DFT results

NiGe (C2/m); r2SCAN; volume-normalized absorption cross section of a small nanosphere in water (400–700 nm) 17 μm²/μm³; volume-normalized absorption cross section of a small nanosphere in water (700–1350 nm) 5.3 μm²/μm³